DFT results

hafnium zirconium titanium nitride HfZrTi2N4 [I-4m2, tetragonal] | DFT (PBE) | ΔEf: -1.71 eV per atom
hafnium vanadium boride HfVB2 [P4/mmm, tetragonal] | SevenNet-0 (machine-learned potential) | incompressibility: 207 GPa
cesium yttrium cadmium selenide CsYCd2Se4 [P3m1, trigonal] | HSE06 hybrid DFT | computed direct band gap: 2.28 eV
LiGeCl3 [R3c, rhombohedral] | rev-vdW-DF2 | theoretical density: 2.61 g/cm3 | E_hull (compound itself excluded from the hull): 3 meV atom⁻¹